At the AMSET without the carriers' screening of phonons (r2SCAN's bands fitted to HSE06's, with spin-orbit coupling) level, Ga2InAsTe3 (space group Cm, No. 8) (temperature: 300, bands: hse06, carriers: holes, doping: 19) shows a Seebeck coefficient with 10¹⁹ holes per cm³ at 300 K by AMSET of 289 μV/K. At the AMSET without the carriers' screening of phonons (r2SCAN's bands fitted to HSE06's, without spin-orbit coupling) level, LiRhSeS (space group P3m1) (temperature: 300, bands: hse06, carriers: holes, doping: 19) shows a Seebeck coefficient with 10¹⁹ holes per cm³ at 300 K by AMSET of 513 μV/K. At the AMSET (r2SCAN's bands fitted to HSE06's, with spin-orbit coupling) level, Be4ZnS5 (space group C2, No. 5) shows a Seebeck coefficient with 10¹⁹ holes per cm³ at 300 K by AMSET of 334 μV/K, a rate at which polar phonons scatter holes in the pure crystal at 300 K of 21.3 per ps and a share of polar phonons in the pure crystal's scattering of holes at 300 K of 79 %. At the AMSET (r2SCAN's bands fitted to HSE06's, with spin-orbit coupling) level, BeICl (space group Cmmm) (temperature: 300, bands: hse06, carriers: holes, doping: 19) shows a Seebeck coefficient with 10¹⁹ holes per cm³ at 300 K by AMSET of 376 μV/K, a peak power factor with holes at 300 K by AMSET of 4.7 μW/(cm K²), a peak power factor with holes at 300 K by AMSET along the best axis of 9.6 μW/(cm K²), a ratio of the best axis's peak power factor with holes at 300 K by AMSET to the worst axis's at that doping of 33.1 and a peak figure of merit with holes at 300 K for an assumed lattice of 0.13.